Simulation summary

monoclinic hafnium(IV) oxide in P2<sub>1</sub>/c, no. 14, Nb-S pair (Nb<sub>Hf</sub>–S<sub>O</sub>) / HSE06 (remark: some electrons of Nb_Hf–S_O(-2) may be the host's own; a level of Nb_Hf–S_O may be missing) / binding energy (positive if they attract) (Fermi level at the conduction band's bottom): 0.64 eV
diamond cubic elemental silicon, Au-Ge pair (Au<sub>Si</sub>–Ge<sub>Si</sub>) / r²SCAN / binding energy (positive if they attract) (Au_Si(+1) + Ge_Si(0) → Au_Si–Ge_Si(+1)): -0.01 eV / binding energy (positive if they attract) (Au_Si(0) + Ge_Si(0) → Au_Si–Ge_Si(0)): -0.04 eV / binding energy (positive if they attract) (Au_Si(-1) + Ge_Si(0) → Au_Si–Ge_Si(-1)): -0.07 eV
monoclinic zirconium(IV) oxide, Ca-Nb pair (Ca<sub>Zr</sub>–Nb<sub>Zr</sub>) / r²SCAN (remark: the host may rearrange around Ca_Zr–Nb_Zr(+1); the host may rearrange around Ca_Zr(0)) / binding energy (positive if they attract) (Ca_Zr(0) + Nb_Zr(+1) → Ca_Zr–Nb_Zr(+1)): 0.19 eV
wurtzite gallium mononitride in P6<sub>3</sub>mc, no. 186, C-vacancy pair (C<sub>Ga</sub>–V<sub>N</sub>) / HSE06 (remark: C_Ga–v_N can rearrange into a lower defect) / binding energy (positive if they attract) (C_Ga(+1) + v_N(+3) → C_Ga–v_N(+4)): 1.16 eV / binding energy (positive if they attract) (C_Ga(+1) + v_N(+1) → C_Ga–v_N(+2)): 1.06 eV / binding energy (positive if they attract) (C_Ga(+1) + v_N(0) → C_Ga–v_N(+1)): 1.83 eV / binding energy (positive if they attract) (C_Ga(+1) + v_N(-1) → C_Ga–v_N(0)): 1.84 eV
w-aluminium nitride, Mg-S pair (Mg<sub>Al</sub>–S<sub>N</sub>) / r²SCAN / binding energy (positive if they attract) (Mg_Al(0) + S_N(+1) → Mg_Al–S_N(+1)): 0.33 eV / binding energy (positive if they attract) (Mg_Al(-1) + S_N(+1) → Mg_Al–S_N(0)): 0.75 eV
β-trisilicon tetranitride in P6<sub>3</sub>/m, no. 176, C-O pair (C<sub>N</sub>–O<sub>N</sub>) / r²SCAN / binding energy (positive if they attract) (C_N(+1) + O_N(+1) → C_N–O_N(+2)): -0.52 eV / binding energy (positive if they attract) (C_N(0) + O_N(+1) → C_N–O_N(+1)): -0.03 eV / binding energy (positive if they attract) (C_N(-1) + O_N(+1) → C_N–O_N(0)): 0.80 eV
4H-SiC in P63mc, B on C's site next to a vacancy of Si / HSE06 (remark: B_C–v_Si(-1) can rearrange into a lower defect; B_C–v_Si can rearrange into a lower defect; v_Si can rearrange into a lower defect) / binding energy (positive if they attract) (Fermi level at mid-gap): 1.16 eV
wurtzite BeO in P63mc, F on O's site next to interstitial H / r²SCAN (remark: some electrons of F_O–H_i(-4) may be the host's own; F_O–H_i(-4) may not be converged; some electrons of F_O(-3) may be the host's own) / binding energy (positive if they attract) (F_O(-3) + H_i(-1) → F_O–H_i(-4)): -0.15 eV